DFT results

Within HISS, AlIn3P4 (space group R3m, #160) is found to have a unit cell volume (hexagonal axes, 24 atoms) of 574.0 Å³ and a volume per atom of 23.92 Å³.
Within r2SCAN, As2CoMg2Ru (space group Ibam, #72) is found to have a unit cell volume (24 atoms) of 387.6 Å³.
LaTiN2 (space group Pnma) was studied in PBEsol, where its unit cell volume (Z = 4) equals 212.3 Å³.
Within r2SCAN, Mg2Pt5 (space group Ibam, #72) is found to have a unit cell volume of 455.3 Å³, a number of atoms in the cell of 28 and a volume per atom of 16.26 Å³.
OZr3 (space group P6_322, #182) was studied in r2SCAN, where its unit cell volume equals 143.7 Å³ and its number of formula units Z equals 2.
Within TM, AlCuZr2 (space group I4/mmm, #139) is found to have a unit cell volume of 143.9 Å³ and a number of formula units Z of 2.
CoGa2MgRh4 (space group P4/mmm, #123) was studied in r2SCAN, where its unit cell volume (Z = 1) equals 108.1 Å³ and its volume per atom equals 13.51 Å³.
HfZnGa5 (space group P4/mmm) was studied in r2SCAN, where its unit cell volume (7 atoms) equals 121.9 Å³.
Within r2SCAN, CuLi2Rh (space group Pmmm, #47) is found to have a unit cell volume of 50.08 Å³ and a number of atoms in the cell of 4.
GeMnSeTe (space group R3m, #160) was studied in PBEsol (remark: not the ground state), where its unit cell volume (hexagonal axes) equals 265.9 Å³ and its number of atoms in the cell equals 12.
EuNaO12P4 (space group P2_1/c, #14) was studied in r2SCAN, where its unit cell volume equals 927.4 Å³ and its number of atoms in the cell equals 72.
Within PBEsol, RbVBr6 (space group F-43m) is found to have a unit cell volume (32 atoms) of 1054 Å³ and a volume per atom of 32.93 Å³.
Within r2SCAN, FeGa3Sc3Sn2 (space group P-62m, #189) is found to have a unit cell volume (Z = 1) of 173.2 Å³.
Hf3Ni2Si4 (space group C2/m) was studied in PBEsol, where its unit cell volume equals 264.9 Å³ and its number of atoms in the cell equals 18.
Co5Al2Te3 (space group P21/m) was studied in r2SCAN+rVV10, where its unit cell volume (20 atoms) equals 340.2 Å³.
Within PBE+U, half-Heusler LuNiSb is found to have a unit cell volume of 247.0 Å³, a number of atoms in the cell of 12 and a volume per atom of 20.59 Å³.